Task: estimate the r2SCAN result for amorphous Si69Ca26Y5 oxynitride with 64% N (remark: a learned potential made the glass).
Answer: low-frequency dielectric constant 9.715

Task: estimate the r2SCAN result for nickel metavanadate (space group P2_1/c).
Answer: magnetic moment 0.00 Bohr magnetons per atom

Q: What does r2SCAN+rVV10 with HSE06 band edges give for Cmc21 Rb2Se3(010) on Fd-3m Ge(100), fit 2?
A: The VBO (Rb2Se3 − Ge) is -1.58 eV and the CBO (Rb2Se3 − Ge) is -0.710 eV.

Task: estimate the r2SCAN result for Ti2Ta3Rh (space group C2/m).
Answer: Vzz(Rh) 7.80 ×10²¹ V/m² and ηQ(Rh) 0.62

Task: estimate the r2SCAN result for YCr2Si2C (space group P4/mmm).
Answer: Vzz(Y) -3.34 ×10²¹ V/m², ηQ(Y) 0.00, Vzz(Cr) -5.47 ×10²¹ V/m², ηQ(Cr) 0.70, unsigned quadrupole coupling constant (QCC) of Cr 19.8 MHz and maximum chromium nuclear quadrupole resonance (NQR) frequency 10.7 MHz

Q: What does r2SCAN give for Sr2Cu4ZnSi3 (space group P-4m2)?
A: The shortest Cu–Si distance is 2.43 Å, the shortest Cu–Zn distance is 2.46 Å and the shortest Sr–Si distance is 3.20 Å.

Task: estimate the r2SCAN with HSE06 band edges result for Cd2SeTe(001) covered by PdZn (remark: this method failed its lab check).
Answer: Ec − EF at the interface -0.08 eV and EF − Ev at the interface 1.18 eV

Q: What does HSE06 give for the Rb2MgZn2Se4(010) surface (space group C2/m) (t_film = 6.0 Å)?
A: The surface ionization potential (IP) is 4.15 eV.

Q: What does r2SCAN shifted to the HSE06 gap give for FrBe2(BO3)F2 (space group R32)?
A: The index of refraction at 589 nm for light polarized perpendicular to the c-axis is 1.55 and the refractive index for 589 nm light polarised parallel to the c-axis is 1.51.

Task: estimate the r2SCAN+U+rVV10 result for NiC4O4·6H2O (space group P2_1/c).
Answer: electron effective mass along the b axis 2.4 m0, me* at 2° from the ab-plane normal 2.7 m0 and me* at 2° from a 17 m0

Task: estimate the r2SCAN result for K5PtAgO2 (space group P4/mmm) (remark: doubtful: the gap is so narrow that the bands may be crossed or inverted).
Answer: calculated energy band gap 0.10 eV

Task: estimate the r2SCAN+rVV10 with HSE06 band edges result for a Ru substitutional on B (RuB) in hexagonal boron nitride.
Answer: charge-state transition level (+1/0) referenced to the VBM 1.96 eV, charge-state transition level (+1/0) under the CBM 3.56 eV, charge-state transition level (0/−1) referenced to the VBM 3.19 eV and charge-state transition level (0/−1) under the CBM 2.33 eV